Calculated properties

Zr4Co7Ge6 (Im-3m)
functional: LDA
density of electronic states g(E) within roughly 0.4 eV on either side of the Fermi level: 0.565 states/eV per atom